DFT results

Calculations on a sheet of α-Bi2Se3 (number of layers: 2) with PBE+rVV10L yield a surface electron affinity (EA) of 5.1 eV.
Calculations on a sheet of SnSeS with DFT (PBE) yield an electron affinity (EA) of 5.2 eV.
With HSE06@PBE, we obtain for a GeO2(001) slab (space group P43212) (5.5 Å slab) a surface electron affinity (EA) of 5.8 eV.
Calculations on a CuPt-ordered GaInSb2(11-20) slab (9.1 Å slab) with hybrid DFT (HSE06) yield a surface electron affinity (EA) of 3.7 eV.